WNiCu2 (Pm)
functional: r²SCAN
unit cell volume: 988.8 Å³
number of atoms in the cell: 80

CaZnSiH (P4/nmm)
functional: r²SCAN
unit cell volume: 126.5 Å³
number of formula units Z: 2

ZnMnHfS4 (Imma)
functional: r²SCAN
unit cell volume: 567.0 Å³
number of formula units Z: 4
volume per atom: 20.25 Å³

In3Al2P4Sb (Imm2)
functional: r²SCAN
unit cell volume (20 atoms): 503.5 Å³
volume per atom: 25.18 Å³

BaCuSeO6 (P312)
functional: r²SCAN
unit cell volume: 123.7 Å³
number of formula units Z: 1

CsAlF4 (I-4m2)
functional: PET-MAD-S 1.6 (machine-learned potential)
unit cell volume (12 atoms): 230.1 Å³
volume per atom: 19.18 Å³

NaLi2F3 (Immm)
functional: GGA-PBEsol
unit cell volume: 115.1 Å³
number of formula units Z: 2

LaSi (Cmcm)
functional: r²SCAN
unit cell volume: 207.4 Å³
number of formula units Z: 4

ScNbB4 (P6/mmm)
functional: r²SCAN
unit cell volume (Z = 1): 57.12 Å³

Ge2Ga2Te5 (P-3m1)
functional: LDA
unit cell volume: 232.5 Å³
number of formula units Z: 1

TiMoN2 (P-3m1)
functional: SevenNet-0 (machine-learned potential)
unit cell volume (Z = 1): 40.09 Å³

Ag (Fm-3m)
functional: r²SCAN
unit cell volume: 69.15 Å³
number of atoms in the cell: 4

Cd4PbSn3S8 (Pmm2)
functional: PET-OMat-S (machine-learned potential)
unit cell volume: 371.5 Å³
number of formula units Z: 1

Hg5SSe4 (I-4m2)
functional: PET-OMAD-S (machine-learned potential)
unit cell volume: 562.0 Å³
number of atoms in the cell: 20
volume per atom: 28.10 Å³

GaAl4BAs6 (Cm)
functional: GGA-PBE
unit cell volume (24 atoms): 526.6 Å³

Li2Y2IBr7 (Cm)
functional: HSE06+D3
unit cell volume (24 atoms): 760.1 Å³